First-principles data

We ran r2SCAN on CaGaGe in #12 and found that its average interband contribution to Im(ε) in the 800–2500 nm range is 16.

When Co2RhTe6 in #12 is calculated with r2SCAN, the average interband contribution to Im(ε) in the 800–2500 nm range is 23.

When EuKS2 in #166 is calculated with r2SCAN+rVV10, the average interband contribution to Im(ε) in the 800–2500 nm range is 2.4.

When HfPt9Zr2 in #123 is calculated with r2SCAN, the average interband contribution to Im(ε) in the 800–2500 nm range is 11.

When CuSb4Sc2 in #115 is calculated with r2SCAN, the average interband contribution to Im(ε) in the 800–2500 nm range is 23.

We ran r2SCAN on CNbPTi in #187 and found that its average interband contribution to Im(ε) in the 800–2500 nm range is 41.

We ran r2SCAN on La2Rh2In in Immm and found that its average interband contribution to Im(ε) in the 800–2500 nm range is 30.

When Bi2Zr5 in #15 is calculated with r2SCAN, the average interband contribution to Im(ε) in the 800–2500 nm range is 39.

When Ba3Pt8Sn in #160 is calculated with r2SCAN, the average interband contribution to Im(ε) in the 800–2500 nm range is 28.

We ran r2SCAN on Al3C3Mo4Sc2 in #63 and found that its average interband contribution to Im(ε) in the 800–2500 nm range is 43.

When Y4RuIr in C2/c is calculated with r2SCAN, the average interband contribution to Im(ε) in the 800–2500 nm range is 34.

When Al2Pt3Ta in #123 is calculated with r2SCAN, the average interband contribution to Im(ε) in the 800–2500 nm range is 33.

We ran r2SCAN on Cu2HfPd6 in #12 and found that its average interband contribution to Im(ε) in the 800–2500 nm range is 46.

We ran r2SCAN on Au3Pd3Pt2 in #71 and found that its average interband contribution to Im(ε) in the 800–2500 nm range is 44.

We ran r2SCAN on CaGaPt2Zn in #119 and found that its average interband contribution to Im(ε) in the 800–2500 nm range is 28.

When Ag2Au3Zn3 in #71 is calculated with r2SCAN, the average interband contribution to Im(ε) in the 800–2500 nm range is 27.

When FeNbRh2 in #123 is calculated with r2SCAN, the average interband contribution to Im(ε) in the 800–2500 nm range is 22.

We ran r2SCAN on ScPd5Ge in P4/mmm and found that its average interband contribution to Im(ε) in the 800–2500 nm range is 18.

When Au2MgZn2Zr in #164 is calculated with r2SCAN, the average interband contribution to Im(ε) in the 800–2500 nm range is 24.

When Ba2Au3AlSn4 in P-4m2 is calculated with r2SCAN, the average interband contribution to Im(ε) in the 800–2500 nm range is 22.

We ran r2SCAN on Ba5In2Al3Sn in P-6m2 and found that its average interband contribution to Im(ε) in the 800–2500 nm range is 21.

We ran r2SCAN on C4Ca3Rh in #12 and found that its average interband contribution to Im(ε) in the 800–2500 nm range is 4.6.

When MgZn4Zr3 in #139 is calculated with r2SCAN, the average interband contribution to Im(ε) in the 800–2500 nm range is 32.

We ran r2SCAN on Au9Ca3Cu2 in #71 and found that its average interband contribution to Im(ε) in the 800–2500 nm range is 46.

When Cu2GeTe4 in #121 is calculated with r2SCAN+rVV10, the average interband contribution to Im(ε) in the 800–2500 nm range is 17.

We ran r2SCAN on PSiY2 in #63 and found that its average interband contribution to Im(ε) in the 800–2500 nm range is 13.

When Rh2CuB in Cmcm is calculated with r2SCAN, the average interband contribution to Im(ε) in the 800–2500 nm range is 35.

We ran r2SCAN on ZrTiNi2Cu2Al2 in P-4m2 and found that its average interband contribution to Im(ε) in the 800–2500 nm range is 35.

When ScRu2Ge2 in I4/mmm is calculated with r2SCAN, the average interband contribution to Im(ε) in the 800–2500 nm range is 22.

We ran r2SCAN on Ga3Ni2RhZr3 in #189 and found that its average interband contribution to Im(ε) in the 800–2500 nm range is 25.

When Sc2Ir2Ga3 in C2/m is calculated with r2SCAN, the average interband contribution to Im(ε) in the 800–2500 nm range is 30.

We ran r2SCAN on CuSb3Zr2 in #115 and found that its average interband contribution to Im(ε) in the 800–2500 nm range is 25.